r2SCAN with HSE06 band edges gives the point defect Te(S) in LaCuTeS in P2₁/c (growth conditions giving the lowest defect formation energy) a charge-state 0 formation energy (EF at the VB maximum) of 0.61 eV.

r2SCAN with HSE06 band edges predicts that the point defect Va(O) in Sr₃Sc₄O₉ in R3 (Wyckoff position 9b at (0.01, 0.57, 0.03), most favourable chemical potential limit for the defect) (remark: The perfect crystal gains by a distortion that a defect or a carrier set off in another calculation, so it is probably unstable at 0 K, and these numbers are for the undistorted form) has a charge-state +2 formation energy (EF at the VB maximum) of -7.12 eV, a charge-state +1 formation energy (EF at the VB maximum) of -3.52 eV, a charge-state 0 formation energy (EF at the VB maximum) of 0.54 eV and a charge-state -1 formation energy (EF at the VB maximum) of 5.12 eV.